Calculated properties

We ran DFT-r2SCAN on Ta2Si(100) surface in Pnma, No. 62 (Ta-terminated, with Ta beneath) and found that its workfunction is 4.43 eV.
We ran DFT-r2SCAN on CaPb3(110) surface in Pm-3m, No. 221 (terminated by a half-occupied layer of Pb, with CaPb beneath) and found that its workfunction is 3.61 eV.
We ran DFT-r2SCAN on Ta2NbRu3(001) surface in Pmma, No. 51 and found that its workfunction is 4.44 eV.
We ran DFT-r2SCAN on the (110) surface of Ni9AlB8 in Cmcm (ending in B over Ni3B2) and found that its workfunction is 5.20 eV.
When Sr2Au2Bi(110) surface in Cmmm, No. 65 (t_film = 4.5 Å) is calculated with optB88-vdW, the workfunction is 3.55 eV.
When the (11-20) surface of BaSrCu2Si2 in P-3m1 (6.1 Å film) is calculated with DFT-r2SCAN, the workfunction is 2.84 eV.
We ran r2SCAN+SOC on the (010) surface of Au4Cu2Zn3 in C2/m (7.6 Å film) and found that its workfunction is 4.61 eV.
We ran DFT-r2SCAN on Ti5Ge4(111) surface in Pnma, No. 62 and found that its workfunction is 4.30 eV.
We ran DFT-HSE06 on the (100) surface of Zr3GeO in Cmcm (7.0 Å film) and found that its workfunction is 3.04 eV.
When the (110) surface of SmCu2In in Fm-3m (ending in SmCu2In over SmCu2In) is calculated with DFT-r2SCAN, the workfunction is 3.38 eV.
When the (10-10) surface of Ru7B3 in P63mc (ending in Ru over 2 Ru) is calculated with DFT-r2SCAN, the workfunction is 4.74 eV.
We ran DFT-r2SCAN on Y2Ir3Al(0001) surface in R-3m, No. 166 (Y-terminated, with 3 Ir beneath) and found that its workfunction is 2.25 eV.
When the (001) surface of Sr5Sn3 in I4/mcm (ending in half a plane of Sn over 2 Sr) is calculated with DFT-r2SCAN, the workfunction is 3.60 eV.
We ran DFT-r2SCAN on ordered ZrGe0.5Si0.5Se(001) surface in P-4m2, No. 115 and found that its workfunction is 4.82 eV.
We ran DFT-r2SCAN on Ca2Pt3Al9(100) surface in Cmcm, No. 63 and found that its workfunction is 3.86 eV.
We ran DFT-r2SCAN on the (001) surface of ZrTaOs in P4/nmm and found that its workfunction is 4.33 eV.
When the (11-20) surface of CsRhSe2 in P-3m1 (5.8 Å film) is calculated with DFT-PBEsol, the workfunction is 3.17 eV.
When Fe3Ga2(0001) surface in R-3m, No. 166 (terminated by a half-occupied layer of Fe, with Ga beneath) is calculated with DFT-r2SCAN, the workfunction is 4.12 eV.
We ran DFT-r2SCAN on Sc6Ru5Si(001) surface in Cmmm, No. 65 (terminated by 3 Sc, with 3 Ru beneath) and found that its workfunction is 2.92 eV.
We ran DFT-r2SCAN on Ti5Sn3(0001) surface in P6_3/mcm, No. 193 and found that its workfunction is 3.56 eV.
When the (100) surface of Ba8Au2P in C2/m (13.2 Å film) is calculated with DFT-r2SCAN, the workfunction is 2.41 eV.
When BaZnGe(10-12) surface in P6_3/mmc, No. 194 (ZnGe-terminated, with 2 Ba beneath) is calculated with DFT-r2SCAN, the workfunction is 2.99 eV.
When La5Pb3C(11-22) surface in P6_3/mcm, No. 193 is calculated with DFT-r2SCAN, the workfunction is 3.09 eV.
We ran DFT-r2SCAN on SrPd2Ga2(103) surface in P4/nmm, No. 129 and found that its workfunction is 3.68 eV.